First-principles data

compound & space group & method & remark & result \\
\hline
monoclinic EuTiO3Br & C2/m, monoclinic & DFT-r2SCAN & the magnetic order is undecided & total magnetic moment 6.0 μB/formula unit \\
anatase TiO2 & I41/amd & DFT-HSE06 & - & total magnetic moment 0.00 μB per formula unit \\
monoclinic RbCr3Te5 (rubidium chromium telluride) & C2/m, monoclinic & r2SCAN+rVV10 & - & total magnetic moment 3.00 μB/formula unit \\
monoclinic SrEr2Te4 (strontium erbium telluride) & P2/m, monoclinic & r2SCAN+rVV10 & 4f moments left out & total magnetic moment per formula unit 0.00 μB \\
M'-ytterbium tantalate & - & DFT-r2SCAN & the magnetic order is undecided & total magnetic moment 1.00 μB per formula unit \\
SiTe2 & P-3m1 & vdW-DF-cx & - & total spin moment 0.00 μB/formula unit \\
orthorhombic EuIrGe (europium iridium germanide) & Pnma, orthorhombic & PBE+U & other calculations of this phase find no net moment & magnetic moment 7.09 μB per formula unit \\
CdAlSbTe & Pca21 & r2SCAN+rVV10 & - & magnetic moment per formula unit 0.00 μB \\
rhombohedral Be2AlF7 (beryllium aluminum fluoride) & R-3, rhombohedral & DFT-r2SCAN & - & magnetic moment per formula unit 0.00 μB \\
Nd2SmPa3O12 & P-3m1 & DFT-r2SCAN & 4f moments left out & total spin moment 0.00 μB per formula unit \\
full-Heusler Fe2VGe & - & DFT-r2SCAN & - & magnetic moment 0.00 μB per formula unit \\
monoclinic CrRh3Ir2 intermetallic & P21/m, monoclinic & DFT-r2SCAN & - & net moment per formula unit 0.99 μB \\